Computed values

Q: What does DFT-r2SCAN give for PtMnSb [F-43m]?
A: The log moment slope with log volume is 0.33 and the hydrostatic bulk modulus is 118 GPa.

Q: What does DFT-r2SCAN give for ZnCo4Fe [Cmmm]?
A: The log moment slope with log volume is 0.46 and the hydrostatic bulk modulus is 180 GPa.

Q: What does DFT-r2SCAN give for SnRuCoMn [F-43m]?
A: The log moment slope with log volume is 0.71 and the hydrostatic bulk modulus is 167 GPa.

Q: What does DFT-r2SCAN give for Fe3Se4 [C2/m]?
A: The log moment slope with log volume is 0.13.

Task: estimate the DFT-r2SCAN result for SnRhFeTi [F-43m].
Answer: log moment slope with log volume 1.69 and hydrostatic bulk modulus 168 GPa

Task: estimate the DFT-r2SCAN result for InCo4Sc5 [P4/mmm].
Answer: log moment slope with log volume 1.66 and hydrostatic bulk modulus 91.2 GPa

Task: estimate the DFT-r2SCAN result for La2Ga2Ge [Cmcm].
Answer: log moment slope with log volume -0.34 and hydrostatic bulk modulus 69.0 GPa

Q: What does DFT-r2SCAN give for Ni3Pt4Al2 [C2/m]?
A: The log moment slope with log volume is 2.61 and the hydrostatic bulk modulus is 217 GPa.

Q: What does DFT-r2SCAN give for YScSb [P4/nmm]?
A: The log moment slope with log volume is 2.10 and the hydrostatic bulk modulus is 73.1 GPa.

Task: estimate the DFT-r2SCAN result for Zr3CoAl3Sn2 [P-62m].
Answer: log moment slope with log volume 0.73 and hydrostatic bulk modulus 110 GPa

Q: What does DFT-r2SCAN give for TiBi [P63/mmc]?
A: The log moment slope with log volume is 4.26 and the hydrostatic bulk modulus is 75.6 GPa.

Q: What does DFT-r2SCAN give for IrRh2Fe2Y2B4 [Fmmm]?
A: The log moment slope with log volume is 11.5 and the hydrostatic bulk modulus is 206 GPa.

Task: estimate the DFT-r2SCAN result for AlCrGe [Fdd2].
Answer: log moment slope with log volume 1.73 and hydrostatic bulk modulus 83.4 GPa

Task: estimate the r2SCAN+U result for NiGeAsO6 [P-31c].
Answer: log moment slope with log volume 0.02 and hydrostatic bulk modulus 166 GPa

Task: estimate the DFT-r2SCAN result for Zn3Y3Si [Imm2].
Answer: log moment slope with log volume -1.01 and hydrostatic bulk modulus 71.2 GPa

Task: estimate the DFT-r2SCAN result for Co4Hf3Sc [Pmmm].
Answer: log moment slope with log volume 1.51 and hydrostatic bulk modulus 142 GPa

Task: estimate the DFT-r2SCAN result for Al2Pt2CoMnTi2 [P-4m2].
Answer: log moment slope with log volume 1.76 and hydrostatic bulk modulus 194 GPa

Q: What does DFT-r2SCAN give for TiMnGa2 [P4/mmm]?
A: The log moment slope with log volume is 0.96 and the hydrostatic bulk modulus is 104 GPa.

Task: estimate the DFT-r2SCAN result for Zn2Rh4CoHf [P4/mmm].
Answer: log moment slope with log volume 0.48 and hydrostatic bulk modulus 203 GPa

Q: What does DFT-r2SCAN give for Al2Pd9Mn [P4/mmm]?
A: The log moment slope with log volume is 0.30 and the hydrostatic bulk modulus is 174 GPa.

Q: What does r2SCAN+rVV10 give for ScMnBa2Se5 [Cmc2_1]?
A: The log moment slope with log volume is 0.15 and the hydrostatic bulk modulus is 41.3 GPa.

Task: estimate the DFT-r2SCAN result for HfSc3 [Pmm2].
Answer: log moment slope with log volume 0.47 and hydrostatic bulk modulus 67.1 GPa

Q: What does DFT-r2SCAN give for Ga3Ti5 [P6_3/mcm]?
A: The log moment slope with log volume is 1.57 and the hydrostatic bulk modulus is 125 GPa.

Task: estimate the DFT-r2SCAN result for NbYSi [P4/nmm].
Answer: log moment slope with log volume 0.28 and hydrostatic bulk modulus 107 GPa